{"compound": "KW2O5(AsO4)", "space_group": "P2_12_12_1, #19", "method": "r2SCAN shifted to the HSE06 gap", "index of refraction along a at a wavelength of 589 nm": 2.02, "nb(589 nm)": 2.05, "nc(589 nm)": 1.99}
{"compound": "intermetallic VRh4Pt", "space_group": "Cmmm, #65", "method": "DFT (r2SCAN)", "number of electrons in occupied 3d states per V atom": 3.7, "centre of gravity of the occupied V 3d states with respect to the Fermi energy [eV]": -2.50, "number of electrons in occupied 4d states per Rh atom": 8.2, "centre of gravity of the occupied Rh 4d states with respect to the Fermi energy [eV]": -2.99, "number of electrons in occupied 5d states per Pt atom": 8.8, "centre of gravity of the occupied Pt 5d states with respect to the Fermi energy [eV]": -4.45}
{"compound": "FeNbS5", "space_group": "P21/m", "system": "at 600 K", "method": "r2SCAN+rVV10", "third-order anharmonic force in classically sampled thermal configurations as a percent of the harmonic force": 23, "four-phonon scattering as a percentage of all scattering of heat-carrying phonons": 10, "wave-like tunneling share of κL in percent": 9}
{"compound": "pyrite-type SiN2", "system": "under biaxial strain of -2.4% in the (001) plane", "method": "DFT (r2SCAN)", "me* [m0]": 0.69}
{"compound": "intermetallic Ag12In3Sn", "space_group": "P4/mmm, #123", "method": "r2SCAN+D3(BJ)", "mean atomic volume [Å³ per atom]": 18.0}
{"compound": "manganese nitride Mn2N", "space_group": "P6_3/mmc, #194", "system": "under biaxial strain of +3.6% in the (0001) plane", "method": "HSE12s", "mean atomic volume [Å³ per atom]": 9.3}
{"compound": "Ag3SiS4", "space_group": "I-42m, #121", "method": "DFT (r2SCAN)", "net magnetic moment μ [μB per atom]": 0.00}
{"compound": "francium yttrium fluoride FrY3F10", "space_group": "Fm-3m, #225", "system": "evaluated at temperature T = 300 K", "method": "DFT (r2SCAN)", "lattice thermal conductivity (kL) [W m⁻¹ K⁻¹]": 3.1, "phonon thermal conductivity of the isotopically pure crystal [W m⁻¹ K⁻¹]": 3.1, "lattice thermal conductivity of a polycrystal with 100 nm grains [W m⁻¹ K⁻¹]": 2.3, "lattice thermal diffusivity [mm²/s]": 1.2, "volumetric heat capacity at constant volume [MJ/(m³ K)]": 2.52, "heat-capacity-weighted anharmonic phonon linewidth as a percentage of frequency": 2.3}
{"compound": "barium aluminum titanium oxide BaAl2TiO6", "space_group": "R-3, #148", "method": "DFT (r2SCAN)", "remark": "doubtful", "me* [m0]": 2.62}
{"compound": "KZn2AcF8", "space_group": "I-4", "method": "r2SCAN shifted to the HSE06 gap", "direct optical absorption onset E_onset at 1 μm⁻¹ [eV]": 7.73, "calculated absorption onset energy minus bandgap [eV]": 0.14, "direct optical absorption onset E_onset at 10 μm⁻¹ [eV]": 8.60, "589 nm absorption coefficient due to k-conserving transitions [per μm]": 0.00, "photovoltaic efficiency limit of a 0.5 μm film from direct optical transitions [%]": 0.0}
{"compound": "CsPaN2", "space_group": "R-3m", "method": "DFT (r2SCAN)", "ΔEf [eV/atom]": -1.32}
{"compound": "hafnium zirconium nitride Hf2ZrN", "space_group": "Immm, #71", "method": "SevenNet-l3i5 (machine-learned potential)", "remark": "without LO-TO splitting", "highest Γ-point phonon frequency [cm^-1]": 468}
{"compound": "CaAg4F6", "space_group": "P1", "method": "r2SCAN with spin–orbit coupling", "remark": "The undoped crystal's own electrons and holes change the coefficient by 10 μV/K or more up to 10¹⁸ per cm³ at 600 K and up to 10¹⁹ at 900 K, and the second set's often at heavier doping and lower temperature too. Those values, of which some even have their sign reversed, hang on the gap, and on giving electrons and holes the same relaxation time. r2SCAN usually makes a gap too narrow. HSE06 gives these bands a gap of 2.35 eV; The holes are so heavy that they may hop rather than move in bands, which the calculation assumes", "Seebeck coefficient S of the undoped material at 600 K [uV/K]": -814, "Seebeck coefficient S of the undoped material at 900 K [uV/K]": -562}
{"compound": "intermetallic Mg8Pd2Pt", "space_group": "C2/m, #12", "method": "DFT (r2SCAN)", "width of the hyperbolic frequency range [eV]": 0.00, "average interband contribution to Im(ε) in the 800–2500 nm range": 41}
{"compound": "C18H10Cl2CuN4", "space_group": "P-1, #2", "method": "r2SCAN+rVV10", "net magnetic moment μ [μB per atom]": 0.00}
{"compound": "Na2YBiTe2Se2", "space_group": "P2/m, #10", "method": "hybrid DFT (HSE06)", "calculated electronic band gap [eV]": 2.21}